First-principles data

Q: What does r2SCAN meta-GGA give for SnInMn2 [P4/mmm] (remark: not the ground state; doubtful)?
A: The lowest ω_opt(Γ) (< 0 if imaginary) is 62.37 1/cm.

Q: What does HSE06 hybrid DFT give for Pt3P2 [C2/c]?
A: The calculated electronic band gap is 0.00 eV.

Q: What does PBEsol+DMFT give for Fe2MgO3 [Immm] (on the lattice of MgCu2O3)?
A: The largest screened d-shell local moment in the paramagnetic phase is 3.847 μ_B and the largest instantaneous d-shell magnetic moment is 3.867 μ_B.

Q: What does r2SCAN+rVV10 with HSE06 band edges give for gadolinium aluminate (100) on top of potassium sulfate (010) (remark: 4f levels left out)?
A: The valence band offset of GdAlO3 with respect to K2SO4 is 1.44 eV and the conduction band offset of GdAlO3 with respect to K2SO4 is 0.69 eV.

Task: estimate the HSE06 hybrid DFT result for TaPbBaKO6 [F-43m].
Answer: magnetic moment 0.00 Bohr magnetons per atom

Q: What does r2SCAN+rVV10 give for C10H16Br2N2Ni [P-1]?
A: The E_f is -0.18 eV/atom.

Task: estimate the r2SCAN meta-GGA result for FeMn3Si4 [R3].
Answer: ⟨V_Bader⟩(Mn) 10.6 Å³, ⟨V_Bader⟩(Fe) 11.2 Å³ and ⟨V_Bader⟩(Si) 12.5 Å³

Q: What does r2SCAN+rVV10 give for the tin (100)–single-layer arsenene interface?
A: The unrelaxed W_sep is 0.397 J/m2, the interlayer spacing at the contact is 3.14 Å and the WF of the contact is 4.14 eV.